Calculated properties

We ran r2SCAN+rVV10 on ZrS3 (#11) and found that its unit-cell volume (Z = 2) is 167.4 Å³. When La2Ir3Si5 (#72) is calculated with r2SCAN, the unit-cell volume is 703.6 Å³, the number of atoms in the cell is 40 and the volume per atom is 17.59 Å³. We ran r2SCAN on MgHgSn2As4 (#82) and found that its unit-cell volume is 448.6 Å³, its number of formula units Z is 2 and its volume per atom is 28.04 Å³. We ran SevenNet-l3i5 (machine-learned potential) on MgNb2Pt9 (#123) and found that its unit-cell volume (12 atoms) is 192.5 Å³ and its volume per atom is 16.04 Å³. We ran HSE06 on Li7O2N (#160) and found that its unit-cell volume (hexagonal axes) is 249.6 Å³ and its number of formula units Z is 3. When Al2B (#164) is calculated with PBEsol, the unit-cell volume (Z = 2) is 75.96 Å³. We ran HSE06 on Si4PN3 (#12) and found that its unit-cell volume (Z = 4) is 451.4 Å³. When Ag2MoO4 (Fd-3m) is calculated with r2SCAN, the unit-cell volume is 803.9 Å³ and the number of atoms in the cell is 56. When CaAg6Sn2 (#123) is calculated with MACE-MPA-0 (machine-learned potential), the unit-cell volume (Z = 1) is 199.1 Å³. We ran r2SCAN on TiCo2Zn (#225) and found that its unit-cell volume is 195.4 Å³ and its number of atoms in the cell is 16. When Li2GdSiN3 (C2/m) is calculated with r2SCAN+rVV10, the unit-cell volume is 347.5 Å³, the number of formula units Z is 4 and the volume per atom is 12.41 Å³. When PbSiGe3O9 (P-6c2) is calculated with MACE-MPA-0 (machine-learned potential), the unit-cell volume is 383.0 Å³, the number of atoms in the cell is 28 and the volume per atom is 13.68 Å³. We ran r2SCAN on K2PbSnCl6 (#123) and found that its unit-cell volume is 348.7 Å³ and its number of atoms in the cell is 10. We ran r2SCAN on HfV6P4 (P-6m2) and found that its unit-cell volume is 148.8 Å³ and its number of atoms in the cell is 11. We ran CHGNet 0.3.0 (machine-learned potential) on Na3Mn2BiO6 (#12) and found that its unit-cell volume (Z = 2) is 307.0 Å³. We ran AM05 on Li2TaSbO6 (#148) and found that its unit-cell volume (hexagonal axes) is 323.1 Å³ and its number of formula units Z is 3.